Simulation summary

* PdCaH2 in R-3m, no. 166: vdW-DF-cx softest optical mode frequency at q = 0 (negative if unstable) 135.1 cm⁻¹
* Al3Cr4Nb2C3 in C2/c, no. 15: r2SCAN 4d-projected local density of states at the Fermi level per eV per niobium atom 0.36, 3d-projected local density of states at the Fermi level per eV per chromium atom 0.60, 3p-projected local density of states at the Fermi level per eV per aluminum atom 0.059, 2p-projected local density of states at the Fermi level per eV per carbon atom 0.036